Calculated properties

We ran r2SCAN on orthorhombic Co<sub>3</sub>Ir<sub>5</sub> (Cmmm) and found that its unit-cell volume (16 atoms) is 210.6 Å³ and its volume per atom is 13.16 Å³.
When hexagonal Y<sub>5</sub>Sc<sub>4</sub> (P6<sub>3</sub>/mcm) is calculated with r2SCAN, the unit-cell volume is 524.3 Å³, the number of formula units Z is 2 and the volume per atom is 29.13 Å³.